## SrPt$_2$As$_2$ (I4/mmm), (102) surface plane
DFT-r2SCAN results
remark: perhaps lowered by a distortion
surface energy per unit area: 0.4 J m⁻²

## Sn$_8$Si$_4$TeSe$_5$S$_{10}$ (P1), (10$\bar{2}$) surface plane
r²SCAN+rVV10 results
surface energy per unit area: 0.2 J m⁻²

## scandium oxysulfide (Sc$_2$O$_2$S) (P6$_3$/mmc), (10$\bar{1}$0) surface plane, terminated by half a layer of S, with ScO beneath
DFT-r2SCAN results
surface energy per unit area: 1.0 J m⁻²

## Cu$_4$ScSe$_4$ (P$\bar{3}$m1), (10$\bar{1}$0) surface plane
DFT-r2SCAN results
surface energy per unit area: 0.2 J m⁻²

## Zr$_3$RhN (Cmcm), (110) surface plane, 6.2 Å film
DFT-r2SCAN results
surface energy per unit area: 2.0 J m⁻²

## Li$_4$MgGe (P6/mmm), (10$\bar{1}$0) surface plane
DFT-r2SCAN results
surface energy per unit area: 0.7 J m⁻²

## Ba$_3$LaO$_4$ (C2/m), (010) surface plane, 5.7 Å film
r²SCAN+D3(BJ)-ATM results
surface energy per unit area: 1.0 J m⁻²

## Zr3PdZn2 (P4/mmm), (110) surface, 9.4 Å film
HISS results
remark: doubtful: it includes the strain energy of another functional's geometry
surface energy per unit area: 1.8 J m⁻²

## Fe9Zn (R-3m), (01-15) surface
DFT-r2SCAN results
surface energy per unit area: 2.3 J m⁻²

## LiSc$_2$O$_3$ (Immm), (011) surface plane
r²SCAN+rVV10 results
surface energy per unit area: 1.4 J m⁻²

## C15 TaV2 (Fd-3m), (311) surface
r²SCAN+rVV10 results
surface energy per unit area: 3.1 J m⁻²

## In8BiAs7 (F-43m), (111) surface
DFT-r2SCAN results
surface energy per unit area: 0.7 J m⁻²

## Cs$_2$UO$_2$(NO$_3$)$_4$ (P2$_1$/c), (111) surface plane
r²SCAN+rVV10 results
surface energy per unit area: 0.2 J m⁻²

## tetragonal Ag₂CuSnSe₄ (I4̄2m), (100) slab, film thickness 5.7 Å
DFT-r2SCAN results
surface energy per unit area: 0.6 J m⁻²

## TaNb$_4$Fe$_4$P$_4$ (I4/m), (310) surface plane
DFT-r2SCAN results
surface energy per unit area: 2.3 J m⁻²

## InGa$_2$P$_3$ (C2/m), (100) surface plane, 6.0 Å film
r²SCAN+D3(BJ) results
remark: doubtful: it includes the strain energy of another functional's geometry
surface energy per unit area: 0.9 J m⁻²

## Li$_2$SnTeO$_6$ (Pnn2), (101) surface plane
DFT-r2SCAN results
surface energy per unit area: 1.0 J m⁻²

## LaZr$_2$CN$_2$ (P$\bar{3}$m1), (01$\bar{1}$3) surface plane
DFT-r2SCAN results
surface energy per unit area: 1.4 J m⁻²

## Dy$_{11}$Ni$_4$In$_9$ (Cmmm), (120) surface plane, no spin
DFT-r2SCAN results
surface energy per unit area: 1.2 J m⁻²

## YScIn$_2$N$_4$ (I$\bar{4}$m2), (100) surface plane, 11.8 Å film
DFT-PBEsol results
surface energy per unit area: 1.0 J m⁻²

## GdMnNi$_2$Cu$_2$ (Imm2), (121) surface plane
DFT-r2SCAN results
surface energy per unit area: 1.6 J m⁻²

## MnSb$_2$F$_{12}$ (P$\bar{1}$), (001) surface plane, F-terminated, with F, F and Sb beneath
r²SCAN+U+rVV10 results
surface energy per unit area: 0.1 J m⁻²

## Er$_{11}$Ir$_4$Tl$_9$ (Cmmm), (100) surface plane
DFT-r2SCAN results
surface energy per unit area: 1.0 J m⁻²

## tantala (Ta$_2$O$_5$) (C2), (001) surface plane, O-terminated, with Ta beneath
DFT-r2SCAN results
surface energy per unit area: 0.8 J m⁻²

## Mg2GeSe4 (Pnma), (121) surface
r²SCAN+rVV10 results
surface energy per unit area: 0.5 J m⁻²

## (1 0 1) CsBaVO₄ surface (Pnma)
DFT-r2SCAN results
surface energy per unit area: 0.4 J m⁻²

## ErPdSn (Pnma), (100) surface plane, Er-terminated, with PdSn beneath
DFT-r2SCAN results
surface energy per unit area: 1.3 J m⁻²

## erbium oxyfluoride (ErOF) (P2$_1$/c), (111) surface plane
DFT-r2SCAN results
surface energy per unit area: 1.0 J m⁻²

## Hf$_5$Te$_4$ (I4/m), (110) surface plane, 7.5 Å film
DFT-r2SCAN results
surface energy per unit area: 0.5 J m⁻²

## Co$_7$Ni$_2$ (P$\bar{3}$1m), (10$\bar{1}$1) surface plane, 9.4 Å film
EAM (force field) results
surface energy per unit area: 3.2 J m⁻²

## AgBi$_3$O$_6$ (P2/m), (10$\bar{1}$) surface plane
DFT-r2SCAN results
surface energy per unit area: 0.4 J m⁻²

## alpha-TeO2 (P41212), (101) surface, 4.1 Å film
DFT-HSE06 results
remark: doubtful: it includes the strain energy of another functional's geometry
surface energy per unit area: 0.2 J m⁻²